hexagonal ZrPt3Al2 (P63/mmc, #194), (10-10) slab, half a plane of ZrPt termination above PtAl by r2SCAN -> change in distance of the outermost Zr atoms from the slab midplane on relaxation -0.27 Å, change in distance of the outermost Pt atoms from the slab midplane on relaxation -0.26 Å
orthorhombic Sc3ZrSb4 (Cmmm, #65), (201) slab, Sc3ZrSb4 termination above Sc3ZrSb4 by r2SCAN+rVV10 -> change in distance of the outermost Sb atoms from the slab midplane on relaxation 0.17 Å, change in distance of the outermost Sc atoms from the slab midplane on relaxation -0.16 Å, change in distance of the outermost Zr atoms from the slab midplane on relaxation -0.26 Å
cubic LaInF6 (Fm-3m, #225), (100) slab, F termination above LaInF4 by r2SCAN -> change in distance of the outermost F atoms from the slab midplane on relaxation -0.05 Å
TaMn2B4 (Immm), (112) surface, ending in B over MnB by r2SCAN -> change in distance of the outermost B atoms from the slab midplane on relaxation -0.10 Å
hexagonal Y4AlN3 (P63/mmc, #194), (10-12) slab, half a plane of Y termination above N, Al, half a plane of Y, YN, half a plane of Y, Y, 2 N, N, Al, Y, half a plane of Y and YN by r2SCAN -> change in distance of the outermost Y atoms from the slab midplane on relaxation -0.19 Å
hexagonal K6HgSe4 (P63mc, #186), (10-10) slab, K termination above 2 K by r2SCAN+rVV10 -> change in distance of the outermost K atoms from the slab midplane on relaxation -0.28 Å
orthorhombic CaRu2GeC (Cmcm, #63), (001) slab, half a plane of CaGe termination above Ru by r2SCAN -> change in distance of the outermost Ca atoms from the slab midplane on relaxation -0.20 Å, change in distance of the outermost Ge atoms from the slab midplane on relaxation -0.43 Å
orthorhombic Rb2PtAs2 (Cmcm, #63), (010) slab, Rb termination above 2 As by r2SCAN+rVV10 (remark: The ionisation energy lies outside the usual range, so it may be wrong) -> change in distance of the outermost Rb atoms from the slab midplane on relaxation -0.05 Å
Ba2Pt3O8 (C2/m), (111) surface, ending in O over PtO by r2SCAN -> change in distance of the outermost O atoms from the slab midplane on relaxation -0.45 Å
argyrodite Li6O(PO4)Br, (110) slab, 2 Li termination above O by r2SCAN -> change in distance of the outermost Li atoms from the slab midplane on relaxation -0.30 Å
krauskopfite (BaSi2O4(OH)2·2H2O), (100) slab, H termination above half a plane of O2H2 and OH by r2SCAN -> change in distance of the outermost H atoms from the slab midplane on relaxation -0.74 Å
monoclinic YbCuW2O8 (P2/c, #13), (011) slab, half a plane of O termination above CuO by r2SCAN -> change in distance of the outermost O atoms from the slab midplane on relaxation 0.09 Å